{"compound": "ordered KI1.5Br0.5", "space_group": "No. 12", "method": "r2SCAN", "volume of the unit cell [Å³]": 600.2, "number of atoms in the cell": 12}
{"compound": "InGaN2", "space_group": "No. 160", "method": "PBEsol", "cell volume (hexagonal axes) [Å³]": 160.8, "number of formula units Z": 3}
{"compound": "CsRbO", "space_group": "No. 189", "method": "r²SCAN+rVV10", "volume of the unit cell (Z = 3) [Å³]": 225.7}
{"compound": "AgSn3", "space_group": "No. 164", "method": "AM05", "unit cell volume (Z = 1) [Å³]": 96.69}
{"compound": "SrZn5", "space_group": "No. 191", "method": "r2SCAN", "unit cell volume (6 atoms) [Å³]": 109.1}
{"compound": "Cu2TiO5", "space_group": "Pnnm", "method": "r2SCAN", "unit cell volume (16 atoms) [Å³]": 186.2, "volume per atom [Å³]": 11.64}
{"compound": "FeCoSn4", "space_group": "No. 97", "method": "r2SCAN", "cell volume [Å³]": 228.4, "number of atoms in the cell": 12, "volume per atom [Å³]": 19.03}
{"compound": "Y4LaIn3O12", "space_group": "No. 2", "method": "r2SCAN", "volume of the conventional unit cell (20 atoms) [Å³]": 275.3}
{"compound": "Na3Nd5Se8", "space_group": "No. 166", "method": "r2SCAN", "unit cell volume (hexagonal axes) [Å³]": 1284, "number of formula units Z": 3, "volume per atom [Å³]": 26.75}
{"compound": "Bi2IrSe4Cl", "space_group": "No. 12", "method": "r²SCAN+rVV10", "conventional cell volume [Å³]": 381.6, "number of formula units Z": 2}
{"compound": "V3N2", "space_group": "No. 167", "method": "r2SCAN", "cell volume (hexagonal axes) [Å³]": 291.3, "number of formula units Z": 6}
{"compound": "TiAgAl3", "space_group": "No. 156", "method": "r2SCAN", "unit cell volume (Z = 1) [Å³]": 90.11}
{"compound": "MgSn5Te6", "space_group": "No. 12", "method": "HSE06", "volume of the unit cell [Å³]": 748.9, "number of formula units Z": 2}
{"compound": "CsNaLiTaS4", "space_group": "No. 82", "method": "HSE06", "volume of the unit cell [Å³]": 449.3, "number of formula units Z": 2}
{"compound": "PbGa2Te4", "space_group": "Cccm", "method": "PBEsol", "cell volume V [Å³]": 865.8, "number of atoms in the cell": 28}
{"compound": "Bi2S2Se", "space_group": "No. 160", "method": "r²SCAN+rVV10", "cell volume V (hexagonal axes) [Å³]": 405.9, "number of formula units Z": 3}
{"compound": "Cs3MgH5", "space_group": "No. 140", "method": "r2SCAN", "conventional cell volume [Å³]": 885.6, "number of formula units Z": 4}
{"compound": "Ti5In3", "space_group": "Cmmm", "method": "PET-MAD-S 1.6 (machine-learned potential)", "unit cell volume [Å³]": 297.6, "number of atoms in the cell": 16, "volume per atom [Å³]": 18.60}
{"compound": "Sc3RuAg2", "space_group": "No. 123", "method": "PET-OMat-S (machine-learned potential)", "cell volume (Z = 1) [Å³]": 114.2}
{"compound": "NbMo", "space_group": "No. 166", "method": "PW91", "cell volume (hexagonal axes, 6 atoms) [Å³]": 105.0}
{"compound": "RhAgPtNiAl4", "space_group": "No. 47", "method": "PET-OMat-S (machine-learned potential)", "unit-cell volume (Z = 1) [Å³]": 113.2}
{"compound": "Sn2CO6", "space_group": "No. 5", "method": "PBE", "volume of the conventional unit cell [Å³]": 244.0, "number of atoms in the cell": 18}
{"compound": "MgMn6Ge6", "space_group": "P6/mmm", "method": "r2SCAN", "unit-cell volume (Z = 1) [Å³]": 186.0}
{"compound": "In3GaSe4", "space_group": "P3m1", "method": "PBE+D3(BJ)", "unit cell volume [Å³]": 224.1, "number of formula units Z": 1}
{"compound": "Tl3CeNp2S6", "space_group": "C2/m", "method": "r²SCAN+rVV10", "unit-cell volume (24 atoms) [Å³]": 658.3}
{"compound": "Ti5Cu3Ru2", "space_group": "No. 156", "method": "PET-OMat-S (machine-learned potential)", "volume of the unit cell [Å³]": 152.0, "number of atoms in the cell": 10}
{"compound": "Mg2PdZn", "space_group": "No. 123", "method": "LDA", "volume of the unit cell [Å³]": 62.57, "number of formula units Z": 1, "volume per atom [Å³]": 15.64}
{"compound": "CdAgSb", "space_group": "F-43m", "method": "PET-OMAD-S (machine-learned potential)", "cell volume [Å³]": 281.1, "number of atoms in the cell": 12}
{"compound": "InAlMoO6", "space_group": "No. 150", "method": "r²SCAN+U", "conventional cell volume (27 atoms) [Å³]": 292.1, "volume per atom [Å³]": 10.82}
{"compound": "Y6CP2Se3", "space_group": "No. 12", "method": "r2SCAN", "conventional cell volume [Å³]": 538.1, "number of atoms in the cell": 24}
{"compound": "CoCu2Ga4", "space_group": "P4/mmm", "method": "LDA", "unit cell volume (7 atoms) [Å³]": 91.35, "volume per atom [Å³]": 13.05}
{"compound": "Hf3Bi", "space_group": "No. 223", "method": "LDA", "conventional cell volume (8 atoms) [Å³]": 167.4, "volume per atom [Å³]": 20.92}